{"compound": "rhombohedral K4SBr2", "space_group": "R-3m", "method": "G0W0 from r2SCAN", "theoretical difference between the direct and fundamental G0W0 band gaps without excitonic effects [eV]": 0.02}